Simulation summary

Zr2SSe3 in Pmn21, no. 31, 2D form, 4L
functional: r²SCAN+rVV10
energy of cleavage: 0.30 J/m²

BiSbS2I2 in Pmn21, sheet, 2 layers
functional: r²SCAN+D3(BJ)
energy of cleavage: 0.39 J/m²